Calculated properties

Q: What does DFT-r2SCAN give for Zr₂Ni₂InBi in I-42d (for T = 300 K)?
A: The κL ∥ a (within one 100 nm grain) is 6.3 W/(m K), the b-axis lattice thermal conductivity of a single 100 nm grain is 6.3 W/(m K) and the c-axis lattice thermal conductivity of a single 100 nm grain is 4.7 W/(m K).

Q: What does r²SCAN+rVV10 give for C₈H₁₆F₄O₂Te in P-1?
A: The hole effective mass mh* at 18° from the (001) normal is 2.1 m0, the effective hole mass along a direction 17 degrees from the crystallographic b axis is 3.9 m0 and the hole eff. mass (15° from a) is 11 m0.

Task: estimate the DFT-r2SCAN result for Gd₂Mg₃Ni₂ in Cmmm.
Answer: Ni–Ni nearest-neighbor distance 2.49 Å, nearest-neighbour Gd–Ni distance 2.79 Å, nearest-neighbour Mg–Ni distance 2.84 Å and Mg–Mg nearest-neighbor distance 3.17 Å

Q: What does DFT-r2SCAN give for TiPdSi in Pnma?
A: The cell volume per atom is 14.7 Å3/atom.

Q: What does SevenNet-0 (machine-learned potential) give for Ca₃As₂P in P-62m (-1.5% axial strain in the [0001] direction)?
A: The cell volume per atom is 25.9 Å3/atom.

Task: estimate the r²SCAN+D3(BJ) result for a sheet of WSnS4 in C2/m (1 layer) (remark: doubtful).
Answer: cleavage energy 0.36 J m-2

Q: What does DFT-HSE06 give for Al on Si's site next to Si on Hf's site in HfSiO4 in I41/amd (remark: Al_Si–Si_Hf(+1) can rearrange into a lower defect; Al_Si–Si_Hf can rearrange into a lower defect; the host may rearrange around Al_Si–Si_Hf(+1))?
A: The (+1/0) CTL above the VBM is 0.52 eV and the donor ionization energy (+1/0) is 6.72 eV.

Q: What does WC give for Au₃Al in Immm?
A: The D(E) averaged from about 0.2 eV below to about 0.2 eV above EF is 0.237 states/eV per atom and the Fermi-surface average of vF is 9.197 10⁵ m/s.

Q: What does DFT-r2SCAN give for Sc₆Fe₂Hg in Immm?
A: The average Sc 2p3/2 screening shift is -0.13 eV.

Task: estimate the DFT-r2SCAN result for Zr4RhPd in P4/mcc.
Answer: enthalpy of formation -0.53 eV per atom

Task: estimate the r²SCAN50 result for PbCd₂Se₃ in C2/c.
Answer: theoretical band-gap energy 2.56 eV

Q: What does DFT-r2SCAN give for Ca₆Ag₂Au in Immm?
A: The Ag–Ag nearest-neighbor distance is 2.74 Å, the nearest-neighbour Ca–Ag distance is 3.00 Å and the nearest-neighbour Ca–Au distance is 3.19 Å.

Q: What does DFT-r2SCAN give for BaAgGe₃ in I4mm?
A: The enthalpy of formation is -0.34 eV per atom.

Q: What does r²SCAN+rVV10 give for Ba8Bi4O3 in I4/mmm?
A: The electronic DOS at the Fermi energy is 0.67 per eV per atom.

Q: What does DFT-r2SCAN give for CeVO₄F in C2/m?
A: The me*[010] is 31 m0 and the me* (20° from [001]) is 43 m0.

Q: What does DFT-r2SCAN give for sulvanite Cu3NbSe4 in P-43m?
A: The DOS effective mass md* of the conduction band is 2.5 m0, the effective density of states in the conduction band at 300 K is 9.8e+19 per cm³, the CB1–CB2 separation is 0.51 eV, the hole effective mass mp* is 0.82 m0, the mh* (DOS) is 1.9 m0 and the Nv at 300 K is 6.3e+19 per cm³.

Task: estimate the rev-vdW-DF2 result for Sc2Rh4ZnGe in R-3m.
Answer: D(E) averaged from about 0.2 eV below to about 0.2 eV above EF 0.147 states/eV per atom

Task: estimate the rVV10 result for PtNiTe₄ in C2/m.
Answer: D(E) averaged from about 0.2 eV below to about 0.2 eV above EF 0.528 states/eV per atom, isotropic shear modulus μ (Hill approximation) 25.95 GPa, VRH Young's modulus 66.96 GPa and Poisson's ratio from the Hill-averaged bulk and shear moduli 0.290

Task: estimate the DFT-r2SCAN result for Ta₃Se₄ in P6₃/m.
Answer: interband imaginary permittivity ε″ at 0.5 eV 6.7, interband imaginary permittivity ε″ at 0.75 eV 4.5, interband imaginary permittivity ε″ at 1 eV 4.0, interband imaginary permittivity ε″ at 1.25 eV 5.7, interband imaginary permittivity ε″ at 1.5 eV 7.6 and interband imaginary permittivity ε″ at 2 eV 13

Task: estimate the DFT-r2SCAN result for a film of Ag₃Sb on CdTe(001).
Answer: interfacial energy σ 0.44 J m-2

Task: estimate the DFT-HSE06 result for LiNbRhTl in F-43m.
Answer: cell volume per atom 15.8 Å3/atom

Task: estimate the DFT-r2SCAN result for FeCoNi₂ in I4/mmm ((001)-plane biaxial strain: +1.2%).
Answer: cell volume per atom 11.0 Å3/atom

Task: estimate the DFT-r2SCAN result for La2CuAl6Si4 in R-3m.
Answer: shear modulus of elasticity 53.7 GPa, elastic modulus 133 GPa, Poisson ratio 0.24, density 3.87 g/cm³, K 84.5 GPa and universal anisotropy index A^U 0.29

Task: estimate the r²SCAN+U result for a chemically disordered alloy of Ni₀.₂₅Co₀.₇₅Ta₂O₆ in P4₂/mnm.
Answer: mean absolute spin magnetic moment within Co atomic spheres 2.62 Bohr magnetons and mean absolute spin magnetic moment within Ni atomic spheres 1.72 Bohr magnetons